DFT results

With r2SCAN+rVV10, we obtain for tetragonal KTl₂PdCl₅ (space group P4/mmm) (no spin) a computed band gap Eg of 0.0 eV. With r2SCAN, we obtain for bcc elemental tantalum a λep of 1.017 and an electron mean free path (EMFP) at 300 K of 3.366 nm. Measurements on it find an electron–phonon coupling constant of 0.7 (empirical, from tunnelling and Tc data). With PBE, we obtain for trigonal SnGe (space group P-3m1) a computed band gap Eg of 0.0 eV. With LDA, we obtain for the (11-20) surface of Li2NbBiO6 (space group R-3) (5.3 Å film) a computed direct gap Eg,dir of 0.990 eV. With r2SCAN, we obtain for hexagonal Rh₇B₃ (space group P6₃mc) a density of 10.78 g/cm3, an energy relative to competing phases of 19 meV atom⁻¹, a cohesive energy per atom of 5.93 eV/atom and an electronic density of states at the Fermi level N(EF) of 0.96 per eV per atom. Experiment gives it a density of 10.823 g/cm³ (X-ray). With r2SCAN, we obtain for rhombohedral Ca₂Pd₃Ga (space group R-3m) a density of 6.93 g/cm3, an energy relative to competing phases of -49 meV atom⁻¹, a cohesive energy per atom of 4.03 eV/atom and an electronic density of states at the Fermi level N(EF) of 0.41 per eV per atom. Calculations on AlB2-type YB2 (space group P6/mmm) with LDA (VWN) yield an electronic DOS in a window of about ±0.2 eV centered on the Fermi energy of 0.327 states/eV per atom and an average Fermi velocity of 6.044 10⁵ m/s. Calculations on tetragonal CsLaIrH₅ (space group P4/nmm) with r2SCAN yield a density of 5.82 g/cm3 and a cohesive energy per atom of 3.50 eV/atom.